First-principles data

## trigonal LaO (lanthanum monoxide) (P-3m1, trigonal)
DFT-r2SCAN results
remark: the magnetic order is undecided
net moment: 0.0 μB/formula unit

## tetragonal KInS2 (I4/mcm, tetragonal)
HSEsol results
net magnetic moment: 0.00 μB/formula unit

## Cr4Co8Ga3Al (R-3m)
DFT-PBE results
remark: another spin order may be lower
M_tot: 12.06 μB per formula unit

## orthorhombic ScV3CdO8 (Cmc2_1, orthorhombic)
PBE+U results
net magnetic moment: 0.00 μB per formula unit

## orthorhombic YMg2Pt (Cmcm, orthorhombic)
DFT-r2SCAN results
net moment per formula unit: 0.00 μB

## monoclinic HgBe3O4 (P2_1, monoclinic)
r2SCAN+rVV10 results
net magnetic moment per f.u.: 0.00 μ_B

## iron(III) vanadate-II
DFT (LDA) results
remark: other calculations of this phase find no net moment
total spin moment per formula unit: 4.18 μB

## rock-salt LaP (Fm-3m)
r2SCAN+rVV10 results
magnetic moment per formula unit: 0.00 μB

## monoclinic Cu3CrF7 (C2/c, monoclinic)
DFT-r2SCAN results
total magnetic moment: 0.00 μB per formula unit

## hexagonal Li2Fe3TeO8 (P6_3mc, hexagonal)
DFT-PBE results
remark: another spin order may be lower
magnetic moment: 13.13 μB per formula unit

## PbPd3O4 (Pm-3n)
DFT-PBE results
magnetic moment per formula unit: 0.00 μB

## rhombohedral FrDy2AlO5 (R-3c, rhombohedral)
DFT-r2SCAN results
remark: 4f moments left out
net magnetic moment: 0.00 μB per formula unit